- K3MoCl6 (potassium molybdenum chloride) (P2_1/c): r²SCAN+U+rVV10 magnetic moment 0.00 μB per formula unit
- hexagonal YFeO3 (P6_3/mmc): HSE06 (remark: not the ground state) net moment 5.00 μB per formula unit